First-principles data

Within DFT-r2SCAN, Sr4AlNbO8 [P2_1/c, monoclinic] is found to have a number of electrons in occupied 3p states per Al atom of 0.7, a centre of gravity of the occupied Al 3p states with respect to the top of the valence band of -2.22 eV, a number of electrons in occupied 4d states per Nb atom of 2.6, a centre of gravity of the occupied Nb 4d states with respect to the top of the valence band of -3.52 eV, a number of electrons in occupied 2p states per O atom of 5.2 and a centre of gravity of the occupied O 2p states with respect to the top of the valence band of -1.63 eV.
C16H30CrO4P2 [P-1] was studied in r2SCAN+rVV10, where its number of electrons in occupied 3d states per Cr atom equals 5.5, its centre of gravity of the occupied Cr 3d states with respect to the top of the valence band equals -1.46 eV, its number of electrons in occupied 1s states per H atom equals 0.7, its centre of gravity of the occupied H 1s states with respect to the top of the valence band equals -5.66 eV, its number of electrons in occupied 2p states per C atom equals 3.0 and its centre of gravity of the occupied C 2p states with respect to the top of the valence band equals -5.38 eV.
Within r2SCAN+rVV10, Rb3BiNp2Te6 [C2/m, monoclinic] is found to have a number of electrons in occupied 5f states per Np atom of 4.2, a centre of gravity of the occupied Np 5f states with respect to the top of the valence band of -0.49 eV, a number of electrons in occupied 5s states per Te atom of 1.7, a centre of gravity of the occupied Te 5s states with respect to the top of the valence band of -10.43 eV, a number of electrons in occupied 5p states per Te atom of 4.7 and a centre of gravity of the occupied Te 5p states with respect to the top of the valence band of -2.00 eV.
La2MgHf [P4/mmm, tetragonal] was studied in DFT-r2SCAN, where its number of electrons in occupied 5d states per La atom equals 2.7, its barycentre of the filled part of the La 5d band referenced to the Fermi energy equals -1.22 eV, its number of electrons in occupied 4f states per La atom equals 0.1, its barycentre of the filled part of the La 4f band referenced to the Fermi energy equals -0.64 eV, its number of electrons in occupied 5d states per Hf atom equals 2.7 and its barycentre of the filled part of the Hf 5d band referenced to the Fermi energy equals -0.86 eV.
Within r2SCAN+U+rVV10, InCrVCl6 [P312, trigonal] is found to have a number of electrons in occupied 5s states per In atom of 1.9, a centre of gravity of the occupied In 5s states with respect to the top of the valence band of -2.73 eV, a number of electrons in occupied 5p states per In atom of 0.7, a number of electrons in occupied 3d states per Cr atom of 4.5, a centre of gravity of the occupied Cr 3d states with respect to the top of the valence band of -3.84 eV and a number of electrons in occupied 3d states per V atom of 3.6.
Within DFT-r2SCAN, CaInTaO5 [C2/c, monoclinic] is found to have a number of electrons in occupied 5s states per In atom of 0.5, a centre of gravity of the occupied In 5s states with respect to the top of the valence band of -4.96 eV, a number of electrons in occupied 5p states per In atom of 0.7, a centre of gravity of the occupied In 5p states with respect to the top of the valence band of -2.94 eV, a number of electrons in occupied 5d states per Ta atom of 2.3 and a centre of gravity of the occupied Ta 5d states with respect to the top of the valence band of -3.54 eV.
Within DFT-r2SCAN, Ti3WGa2 [P4/mmm, tetragonal] is found to have a number of electrons in occupied 4p states per Ga atom of 2.5 and a barycentre of the filled part of the Ga 4p band referenced to the Fermi energy of -2.91 eV.
Within r2SCAN+rVV10, C18H20Cl6N2Si2 [P-1, triclinic] is found to have a number of electrons in occupied 2p states per C atom of 2.8, a centre of gravity of the occupied C 2p states with respect to the top of the valence band of -5.19 eV, a number of electrons in occupied 3p states per Cl atom of 5.3 and a centre of gravity of the occupied Cl 3p states with respect to the top of the valence band of -4.43 eV.